We ran r2SCAN+rVV10 on P3121 Se(10-10) on P63/mmc WSe2(0001) and found that its work per unit area to separate the interface into two free surfaces is 0.262 J m⁻², its closest atomic contact across the interface is 3.34 Å and its interface dipole Δ is -0.00372 eV.

When W(110) [Im-3m] with a tetragonal Ir3Si(101) overlayer is calculated with r2SCAN+rVV10, the work per unit area to separate the interface into two free surfaces is 5.96 J m⁻², the closest atomic contact across the interface is 2.46 Å and the work function of Ir3Si minus that of W is 0.206 eV.

When Cr(110) deposited on Ti-terminated Mn5Si3-type Ti5Si3(0001) is calculated with r2SCAN+rVV10, the reversible work per unit area to separate the interface into two free surfaces is 2.75 J m⁻², the interfacial work of adhesion (bounded above by 2γ of the metal) is 2.75 J m⁻², the contact angle (CA) is 97 ° and the interfacial separation is 1.04 Å.

We ran r2SCAN+rVV10 on double-layer ScTe3 (remark: this method failed a lab check: work of separation) and found that its energy per unit area required to separate the layers is 0.389 J m⁻².

When R-3m MgB9N(0001) on Fd-3m MgAl2O4(111) is calculated with r2SCAN+rVV10, the work per unit area to separate the interface into two free surfaces is 3.02 J m⁻², the closest atomic contact across the interface is 1.62 Å and the interface dipole Δ is 3.76 eV.

We ran r2SCAN+rVV10 on cubic TiRu(110) with a hexagonal Mg(10-11) overlayer and found that its work per unit area to separate the interface into two free surfaces is 2.64 J m⁻², its closest atomic contact across the interface is 2.67 Å and its work function of Mg minus that of TiRu is -0.751 eV.

When tetragonal PbTiO3(100) with a cubic TiPtGe(110) overlayer is calculated with r2SCAN+rVV10, the work per unit area to separate the interface into two free surfaces is 1.83 J m⁻², the closest atomic contact across the interface is 1.82 Å and the interface dipole Δ is 1.70 eV.

When P63/mmc V2AlC(0001) on P-3m1 La2O3(0001) is calculated with r2SCAN+rVV10 (remark: this method failed a lab check: work of separation), the work per unit area to separate the interface into two free surfaces is 1.86 J m⁻².